Calculated properties

intermetallic WMoNiAl (F-43m) by PET-OMat-S (machine-learned potential) => volume of the conventional unit cell (Z = 4) 230.3 Å³
Zr4CrN5 (R-3m) by PBEsol => volume of the conventional unit cell (hexagonal axes) 332.6 Å³, number of formula units Z 3
TiHfSe2Te2 (Pm) by r2SCAN+rVV10 => volume of the conventional unit cell (6 atoms) 158.9 Å³, volume per atom 26.48 Å³
Hf2AlSi2 (hafnium aluminum silicide) (Immm) by MS-PBEl => volume of the conventional unit cell 166.3 Å³, number of atoms in the cell 10, volume per atom 16.63 Å³
CsAcMgTe3 (Cmcm) by r2SCAN => volume of the conventional unit cell (24 atoms) 1040 Å³
Ca6Al2N (C2/m) by PBEsol => volume of the conventional unit cell (Z = 2) 479.5 Å³
intermetallic YbNiGa (Pnma) by PBEsol => volume of the conventional unit cell (Z = 4) 203.2 Å³, volume per atom 16.93 Å³
AlZr3Ge2Te3 (Pmm2) by r2SCAN+rVV10 => volume of the conventional unit cell (Z = 2) 390.2 Å³
Ga2GeO5 (Pnnm) by HSE06 => volume of the conventional unit cell (Z = 4) 394.2 Å³
Ta2Al3Si (tantalum aluminum silicide) (Fmmm) by r2SCAN+SOC => volume of the conventional unit cell (Z = 4) 481.8 Å³
HfPdSi (hafnium palladium silicide) (P-6m2) by r2SCAN => volume of the conventional unit cell (Z = 1) 48.73 Å³
ZrTiSiGe (Pmmm) by PBEsol => volume of the conventional unit cell (4 atoms) 65.92 Å³, volume per atom 16.48 Å³
TlNa4Cl5 (thallium sodium chloride) (Immm) by PBEsol => volume of the conventional unit cell 486.6 Å³, number of atoms in the cell 20, volume per atom 24.33 Å³
Sr4V2AgO9 (strontium vanadium silver oxide) (Fmm2) by PBE+U => volume of the conventional unit cell (Z = 4) 901.8 Å³
Li2SeO3 (Cc) by LDA => volume of the conventional unit cell 258.8 Å³, number of atoms in the cell 24
Sr3PI3 (I4132) by HSE06 => volume of the conventional unit cell (Z = 8) 2205 Å³, volume per atom 39.37 Å³